First-principles data

With r2SCAN, we obtain for HfTiN₂ (R3̄m) a logarithmic average phonon frequency ω_log in r2SCAN of 26.7 meV, a λ_L (clean limit, r2SCAN) of 37 nm, an intrinsic coherence length ξ_0 from r²SCAN of 51 nm, a spread of SC gap Δ(k) over the FS, r2SCAN of 49 % and an electron–phonon coupling constant times mean square phonon energy in r2SCAN of 1079 meV².
Calculations on SrAlSn (P6₃mc) with r2SCAN yield a logarithmic average phonon frequency ω_log in r2SCAN of 10.1 meV, a λ_L (clean limit, r2SCAN) of 71 nm, an intrinsic coherence length ξ_0 from r²SCAN of 209 nm, a spread of SC gap Δ(k) over the FS, r2SCAN of 67 % and an electron–phonon coupling constant times mean square phonon energy in r2SCAN of 126 meV².